Computed values

Task: estimate the r2SCAN+U result for BeRh2O4 [Pnma].
Answer: unit cell volume (28 atoms) 270.8 Å³